Simulation summary

double perovskite OsYSr2O6 by r2SCAN meta-GGA => per-axis rms displacement of Sr atoms from equilibrium at 298 K 0.088 Å, per-axis rms displacement of Y atoms from equilibrium at 298 K 0.061 Å, per-axis rms displacement of Os atoms from equilibrium at 298 K 0.051 Å, per-axis rms displacement of O atoms from equilibrium at 298 K 0.089 Å
MgTeO4 (P2/c, no. 13) by r2SCAN meta-GGA => per-axis rms displacement of Mg atoms from equilibrium at 298 K 0.073 Å, per-axis rms displacement of Te atoms from equilibrium at 298 K 0.053 Å, per-axis rms displacement of O atoms from equilibrium at 298 K 0.073 Å
rhombohedral LaGaO3 (R-3c) by r2SCAN meta-GGA => per-axis rms displacement of La atoms from equilibrium at 298 K 0.072 Å, per-axis rms displacement of Ga atoms from equilibrium at 298 K 0.058 Å, per-axis rms displacement of O atoms from equilibrium at 298 K 0.088 Å
Zn4Dy8Ba5O21 (I4/m, no. 87) by r2SCAN meta-GGA => per-axis rms displacement of Ba atoms from equilibrium at 298 K 0.084 Å, per-axis rms displacement of Dy atoms from equilibrium at 298 K 0.062 Å, per-axis rms displacement of Zn atoms from equilibrium at 298 K 0.073 Å, per-axis rms displacement of O atoms from equilibrium at 298 K 0.084 Å
Al4RhNi3 (P4/mmm, no. 123) by r2SCAN meta-GGA => per-axis rms displacement of Ni atoms from equilibrium at 298 K 0.078 Å, per-axis rms displacement of Rh atoms from equilibrium at 298 K 0.059 Å, per-axis rms displacement of Al atoms from equilibrium at 298 K 0.069 Å
MnY2F8 (C2/m, no. 12) by r²SCAN+U => per-axis rms displacement of Y atoms from equilibrium at 298 K 0.074 Å, per-axis rms displacement of Mn atoms from equilibrium at 298 K 0.106 Å, per-axis rms displacement of F atoms from equilibrium at 298 K 0.098 Å
Li2CrF6 (P21/c) by r²SCAN+U => per-axis rms displacement of Li atoms from equilibrium at 298 K 0.127 Å, per-axis rms displacement of Cr atoms from equilibrium at 298 K 0.079 Å, per-axis rms displacement of F atoms from equilibrium at 298 K 0.108 Å
Ac2SiI2 (R-3m, no. 166) by r²SCAN+rVV10 => per-axis rms displacement of Ac atoms from equilibrium at 298 K 0.097 Å, per-axis rms displacement of Si atoms from equilibrium at 298 K 0.099 Å, per-axis rms displacement of I atoms from equilibrium at 298 K 0.126 Å